[HSE06] ordered Mg0.5Hg0.25Zn0.25S (#8): shortest Zn–neighbor distance in the first coordination shell = 2.350 angstrom, maximum distance from Zn to its first-shell neighbors = 2.384 angstrom